{"formula": "MgGe₂O₅", "sg": "P1̄", "case": "dysprosium dopant on a magnesium site", "xc": "HSE06", "remark": "further charges may be stable; 4f levels left out", "(1+/0) thermodynamic transition level above the valence band edge [eV]": 4.63, "donor ionization energy (1+/0) [eV]": 0.03}
{"formula": "ordered CdTe₀.₇₅S₀.₂₅", "sg": "Pmm2", "case": "lithium dopant on a cadmium site, Wyckoff position 1b at (0, 0.5, 0.06)", "xc": "DD-RSH-CAM", "acceptor ionization energy (0/1-) [eV]": 0.12, "(0/1-) thermodynamic transition level below the conduction band edge [eV]": 1.58}
{"formula": "AgCuO₂", "sg": "C2/m", "case": "vacant oxygen site", "xc": "r2SCAN with HSE06 band edges", "acceptor ionization energy (0/1-) [eV]": 0.80, "(0/1-) thermodynamic transition level below the conduction band edge [eV]": 0.08}
{"formula": "AgZnVO4", "sg": "I-4", "case": "Sr on Ag's site", "xc": "r2SCAN with HSE06 band edges", "remark": "further charges may be stable", "(1+/0) thermodynamic transition level above the valence band edge [eV]": 2.92, "donor ionization energy (1+/0) [eV]": 0.85}
{"formula": "θ-AlF₃", "case": "interstitial lithium atom", "xc": "DD-RSH-CAM", "remark": "further charges may be stable", "(1+/0) thermodynamic transition level above the valence band edge [eV]": 13.65, "donor ionization energy (1+/0) [eV]": 1.64}
{"formula": "Y₃ScO₆", "sg": "R3̄", "case": "fluorine dopant on an oxygen site, Wyck. 18f, x/a = 0.03, y/b = 0.21, z/c = 0.4", "xc": "r2SCAN with HSE06 band edges", "(1+/0) thermodynamic transition level above the valence band edge [eV]": 5.15, "donor ionization energy (1+/0) [eV]": 1.07}
{"formula": "8H-SiC", "sg": "P63mc", "case": "N on C's site, site 2b at 1/3 2/3 0.84", "experimental value": "SiC (6H, P63mc): defect level below the conduction band 81 meV (for N, donor, ground state, h site)", "xc": "r2SCAN with HSE06 band edges", "remark": "further charges may be stable", "(1+/0) thermodynamic transition level above the valence band edge [eV]": 2.60, "donor ionization energy (1+/0) [eV]": 0.05}
{"formula": "Ti₂SnO₆", "sg": "P3̄1m", "case": "vacant oxygen site", "xc": "DD-RSH-CAM", "remark": "further charges may be stable", "(2+/0) thermodynamic transition level above the valence band edge [eV]": 3.33, "(2+/0) thermodynamic transition level below the conduction band edge [eV]": 1.04}